Computed values

Calculations on trigonal Sr₄Ni₃O₉ (space group P321, #150) with r²SCAN+U yield an average partial charge on strontium by Bader partitioning of 1.61 e, an average partial charge on nickel by Bader partitioning of 1.40 e and an average partial charge on oxygen by Bader partitioning of -1.19 e.
With r²SCAN, we obtain for trigonal Zn₄B₂S₆O₂₅ (space group P3̄, #147) an average partial charge on zinc by Bader partitioning of 1.51 e, an average partial charge on boron by Bader partitioning of 2.47 e, an average partial charge on sulfur by Bader partitioning of 4.12 e and an average partial charge on oxygen by Bader partitioning of -1.43 e.
Calculations on monoclinic Mn₃Te₄ (space group C2/m, #12) with r²SCAN yield an average partial charge on manganese by Bader partitioning of 0.98 e and an average partial charge on tellurium by Bader partitioning of -0.73 e.
Calculations on rhombohedral SrMn₃I₈ (space group R3̄m, #166) with r²SCAN+U+rVV10 yield an average partial charge on strontium by Bader partitioning of 1.51 e, an average partial charge on manganese by Bader partitioning of 1.22 e and an average partial charge on iodine by Bader partitioning of -0.65 e.
Calculations on orthorhombic Ba₄CaMg₃ (space group Pmmm, #47) with r²SCAN yield an average partial charge on barium by Bader partitioning of 0.83 e, an average partial charge on calcium by Bader partitioning of 0.11 e and an average partial charge on magnesium by Bader partitioning of -1.15 e.
With r²SCAN, we obtain for monoclinic Rb₂ZnPt₂O₆ (space group C2/m, #12) an average partial charge on rubidium by Bader partitioning of 0.86 e, an average partial charge on zinc by Bader partitioning of 1.32 e, an average partial charge on platinum by Bader partitioning of 1.53 e and an average partial charge on oxygen by Bader partitioning of -1.02 e.
Calculations on monoclinic Cs₂SnH₄F₁₀ (space group P2₁/c, #14) with r²SCAN yield an average partial charge on cesium by Bader partitioning of 0.95 e, an average partial charge on tin by Bader partitioning of 2.83 e, an average partial charge on hydrogen by Bader partitioning of 0.75 e and an average partial charge on fluorine by Bader partitioning of -0.77 e.
With r²SCAN, we obtain for LaCuC (space group C2/m) an average partial charge on lanthanum by Bader partitioning of 1.63 e, an average partial charge on copper by Bader partitioning of -0.60 e and an average partial charge on carbon by Bader partitioning of -1.03 e.